Computed values

Compound & Space group & Case & Method & Remark & Result & expt. \\
\hline
CdSn2IBr5 & Cm & - & HSE06 hybrid DFT & - & calculated band-gap energy 2.93 eV & - \\
orthorhombic Ca$_2$BiO$_2$(AsO$_4$) & Cmc2$_1$ & lead on the bismuth site & HSE06 hybrid DFT & - & trap level E$_t$ − E$_v$ (+1/0) 1.00 eV; trap depth E$_c$ − E$_t$ (+1/0) 3.53 eV; trap level E$_t$ − E$_v$ (0/-1) 1.33 eV; trap depth E$_c$ − E$_t$ (0/-1) 3.20 eV & - \\
BiInRuO6 & P-31c & - & r2SCAN meta-GGA & - & average on-site plus induced spin moment μ$_s$ per Ru 2.07 Bohr magnetons & - \\
InGa2P2Sb & Cm & - & AM05 & doubtful: it includes the strain energy of another functional's geometry & ΔE$_f$ -0.16 eV/atom & - \\
trigonal YCuSe$_2$ & P3m1 & - & r2SCAN meta-GGA & - & ρ 5.59 g/cm^3; energy above the lowest-energy combination of other phases 12 meV atom⁻¹ & YCuSe2 (trigonal, P-3): density = 5.57 g/cm³ (X-ray) \\
Nb5Rh4Ir & P4/mmm & - & r2SCAN meta-GGA & - & Nb 4d projected DOS at the Fermi level (states/eV per Nb atom) 0.96; Rh 4d projected DOS at the Fermi level (states/eV per Rh atom) 0.43; Ir 5d projected DOS at the Fermi level (states/eV per Ir atom) 0.39 & - \\
P2$_1$/m Pt$_6$Si$_5$(001) deposited on R$\bar{3}$m B$_6$As(01$\bar{1}$2) & - & - & r²SCAN+rVV10 & this method failed a lab check: work of separation & ideal work of separation (W$_{sep}$) 3.41 J/m^2 & - \\
Ba2CeGeO6 & Fm-3m & - & r2SCAN meta-GGA & - & formation energy relative to the convex hull 64 meV atom⁻¹; E$_{coh}$ 5.85 eV/atom; ρ 6.75 g/cm^3 & - \\
monoclinic BaSc$_4$Si$_5$O$_{17}$(010) surface & P2$_1$/m & half a plane of O termination above ScO, from the bulk band edges & HSE06 hybrid DFT & - & conduction band minimum below the vacuum level 2.30 eV & - \\
orthorhombic TlAlCl$_4$ & Pnma & electrons as charge carriers & r²SCAN with spin–orbit coupling & - & Seebeck coefficient α for a doping density of 1e+18/cm³ at 300 K -701 μV K⁻¹; Seebeck coefficient α for a doping density of 1e+19/cm³ at 300 K -503 μV K⁻¹; Seebeck coefficient α for a doping density of 1e+20/cm³ at 300 K -305 μV K⁻¹; Seebeck coefficient α for a doping density of 1e+21/cm³ at 300 K -107 μV K⁻¹ & - \\
rhombohedral Mg$_2$Ti$_5$C$_3$ & R$\bar{3}$m & - & r2SCAN meta-GGA & - & volume per atom 14.4 A^3/atom & - \\
ZrWCr & Imma & - & r2SCAN meta-GGA & The state that began with all its spins parallel has lost its moments, and lies 49 meV per spin above this order in r2SCAN, which is far less than parallel spins do in the model. So its spins don't follow the model, and none of these values can be relied on & T$_{MF}$ 808 K; asymptotic Curie temperature -740 K; magnon bandwidth W 226 meV; maximum magnon velocity 84 km/s; min. magnon speed 52 km/s & - \\
tetragonal LaNiN & P4$_2$/mmc & - & r2SCAN meta-GGA & - & Ni quadrupolar coupling constant C$_Q$ (absolute value) 19.4 MHz; highest-frequency Ni NQR line 9.83 MHz; nitrogen electric field gradient (V$_{zz}$) -1.85 ×10²¹ V/m²; η of the EFG at N 0.65; N quadrupolar coupling constant C$_Q$ (absolute value) 0.917 MHz; highest-frequency N NQR line 0.837 MHz & - \\
tetragonal K$_2$PdCl$_4$(100) surface & P4/mmm & half a plane of K termination above 2 Cl & r²SCAN+rVV10 & - & surface energy per unit area 0.27 J/m^2 & - \\
orthorhombic Sc$_3$RhGaAl$_2$Si$_2$ & Amm2 & - & r2SCAN meta-GGA & - & ω$_p$ 2.81 eV; v$_F$,rms 4.12 ×10⁵ m/s; figure of merit ρ$_{0λ}$ 27.2 ×10⁻¹⁶ Ω m²; minimum plasma frequency 2.77 eV; plasma frequency along the direction where it is highest 2.84 eV; product of resistivity and electron mean free path along the most favourable axis 23.2 ×10⁻¹⁶ Ω m² & - \\
orthorhombic CuSb$_2$ & Pnnm & - & r2SCAN meta-GGA & - & Sb quadrupolar coupling constant C$_Q$ (absolute value) 97.0 MHz; highest-frequency Sb NQR line 27.5 MHz & - \\